Task: estimate the r2SCAN with HSE06 band edges result for a RhTe₂/3C-SiC(110) stack (remark: this method failed its lab check).
Answer: electron barrier 0.71 eV and hole barrier 1.51 eV